Computed values

crystal & symmetry & method & Sommerfeld coefficient γ [mJ/(mol K²)] \\
\hline
Ta2Te & P4/nmm & PBEsol with the coupling to phonons & 11.95 \\
hexagonal Pd2Ge & P-62m & PBEsol with the coupling to phonons & 1.94 \\
Nb3WSe8 & Pm & PBEsol with the coupling to phonons & 43.28 \\
LaMgCu intermetallic & P-62m & PBEsol with the coupling to phonons & 12.30 \\